When F₈GeHgLi₂ [C2/m, monoclinic] is calculated with r²SCAN, the cell volume is 286.3 Å³ and the number of atoms in the cell is 24.
We ran optPBE-vdW on orthorhombic perovskite barium titanate and found that its volume of the conventional unit cell is 133.7 Å³, its number of formula units Z is 2 and its volume per atom is 13.37 Å³.
We ran rigid-ion Morse (force field) on cuprite cuprous oxide and found that its conventional cell volume (Z = 2) is 77.88 Å³.
We ran GGA-PBEsol on Ge₂MgY₂ [P4/mbm, tetragonal] and found that its unit-cell volume is 217.4 Å³ and its number of atoms in the cell is 10.
We ran PET-OMat-S (machine-learned potential) on Co₂MnPt [Pmm2, orthorhombic] and found that its cell volume V (4 atoms) is 51.09 Å³.
When C₄HfSnTi₂ [P3m1, trigonal] is calculated with r²SCAN, the unit cell volume (Z = 1) is 115.0 Å³.
When SrAg3Ga [I4mm] is calculated with r²SCAN, the cell volume (10 atoms) is 226.9 Å³.
When GaS (gallium(II) sulfide) [P6₃/mmc, hexagonal] is calculated with vdW-DF-cx, the conventional cell volume (4 atoms) is 73.78 Å³.
When Nb₂Pd [Fmmm, orthorhombic] is calculated with r²SCAN, the unit cell volume is 201.2 Å³ and the number of atoms in the cell is 12.
When ScTlTe2 [R-3m] is calculated with PET-OMat-S (machine-learned potential), the unit cell volume (hexagonal axes) is 386.3 Å³ and the number of atoms in the cell is 12.
We ran r²SCAN on ErZnAsO [P4/nmm] and found that its volume of the conventional unit cell is 134.5 Å³ and its number of formula units Z is 2.
We ran r²SCAN+SOC on Br₄Cl₂PtTl₂ [I4/mmm, tetragonal] and found that its cell volume V (Z = 2) is 526.2 Å³ and its volume per atom is 29.23 Å³.